In2CuAgS4 (I-4) was studied in PBEsol, where its unit cell volume (16 atoms) equals 355.8 Å³.
Within r2SCAN, lead zirconium oxide (PbZrO3) (Amm2) is found to have a volume of the unit cell of 146.9 Å³ and a number of formula units Z of 2.
Within PBE, HfSiC2 (P63mc) is found to have a volume of the unit cell (Z = 2) of 106.4 Å³.
Within r2SCAN, Pd3Au3Cu3InSn2 (P-1) is found to have a unit cell volume of 194.3 Å³ and a number of formula units Z of 1.
Within r2SCAN+rVV10, RbAuP (Cmce) is found to have a unit cell volume of 662.4 Å³ and a number of formula units Z of 8.
tungsten trisulphide (WS3) (P4/ncc) was studied in PET-OMat-S (machine-learned potential) (remark: doubtful: it relaxed to a cell whose proportions differ from the given one's by over 8%), where its unit cell volume equals 446.4 Å³ and its number of formula units Z equals 4.
rutile (titania) was studied in PBE, where its cell volume (Z = 2) equals 64.00 Å³.
Within PET-OMAD-S (machine-learned potential), ordered Zn0.25Hg0.75Te (P-43m) is found to have a cell volume V of 262.8 Å³, a number of atoms in the cell of 8 and a volume per atom of 32.85 Å³.
Within Stillinger-Weber (force field), ZnCdSe2 (P-4m2) is found to have a unit cell volume of 100.4 Å³ and a number of formula units Z of 1.
Pd3CoCl8 (R-3m) was studied in r2SCAN+U, where its cell volume V (hexagonal axes, 36 atoms) equals 825.1 Å³.
In4AuCuSr2 (Amm2) was studied in r2SCAN+rVV10, where its unit-cell volume (16 atoms) equals 394.0 Å³.
Cs2ZnCl4 (I4/mmm) was studied in PBEsol, where its unit cell volume equals 419.1 Å³, its number of atoms in the cell equals 14 and its volume per atom equals 29.94 Å³.
Sc2Ni4BCSi2 (Amm2) was studied in PET-OMat-S (machine-learned potential), where its conventional cell volume equals 234.8 Å³, its number of atoms in the cell equals 20 and its volume per atom equals 11.74 Å³.
Ta3BiO9 (P21/m) was studied in r2SCANh, where its cell volume V equals 333.3 Å³ and its number of atoms in the cell equals 26.
TbNaCs2F6 (Fm-3m) was studied in r2SCAN, where its volume of the conventional unit cell (Z = 4) equals 740.4 Å³.
SrPd2In (P63/mmc) was studied in PBEsol, where its unit cell volume (8 atoms) equals 183.8 Å³ and its volume per atom equals 22.97 Å³.